Formula  Space group  Case  Functional  Remark  Result
Al4PAsSb2  P3m1  -  r²SCAN  -  theoretical widest band gap in the vicinity of the Fermi level 0.769 eV; theoretical energy gap between occupied and unoccupied states 0.769 eV
VFe3  Pm-3m  -0.5% uniaxial strain along [111]  PBEsol  doubtful  wavenumber of the lowest-lying optical phonon at the Brillouin zone centre (negative if imaginary) 218.2 1/cm
V2CoRh  P4/mmm  -  r²SCAN  -  maximum ρλ over the transport axes 12.3 ×10⁻¹⁶ Ω m²
Pa3Pu2O9  I-4m2  -  r²SCAN  -  net magnetization 0.75 T; spin polarization at EF 96 %
Fe7Ni2  P-3m1  -  r2SCAN + SOC  -  anisotropy constant K 0.071 MJ/m³; magnetocrystalline anisotropy energy 0.0051 meV per magnetic atom; anisotropy field Ba 0.075 T; magnetic hardness parameter κ 0.13; theoretical limit of the magnetic energy product (BH)_max 137 kJ/m³; net spin magnetization 2.38 T
N-melilite (Y2Si3O3N4)  -  -  r²SCAN  -  C11 325 GPa; C12 126 GPa; C13 87.9 GPa; C33 293 GPa; C44 86.6 GPa; C66 128 GPa
Sr3Sc2O6  I4/mmm  -  PBEsol  -  ε(0) 29.2
ordered ZnSe0.75S0.25  R3m  -  r²SCAN  -  conduction-band density-of-states effective mass 0.15 m0; CB effective density of states at 300 K 1.4e+18 cm⁻³; energy distance from the lowest conduction band to the next 1.01 eV; hole effective mass 0.73 m0; density of states effective mass of holes 1.6 m0; Nv at 300 K 5e+19 cm⁻³
Y10Mn13C18  I-43m  -  r²SCAN  -  average phonon frequency 365 1/cm; equivalent Debye temperature for the first phonon frequency moment 699 K; largest frequency gap in the phonon band structure 464 1/cm; vibrational energy at 0 K 67.8 meV per atom; specific heat at constant volume at 298 K 0.429 J g⁻¹ K⁻¹
K2FeIrO6  Fm-3m  -  r2SCAN+U  -  absolute value of the spin moment μS at the Fe site (SOC included) 3.91 μ_B; absolute value of the spin moment μS at the Ir site (SOC included) 0.49 μ_B
Co2B2O3Se3  P-1  -  r2SCAN+rVV10  -  E_form -1.40 eV per atom
Sc6Co2In  Immm  -  r²SCAN  -  maximum ρλ over the transport axes 40.5 ×10⁻¹⁶ Ω m²; transport spin polarization -13 %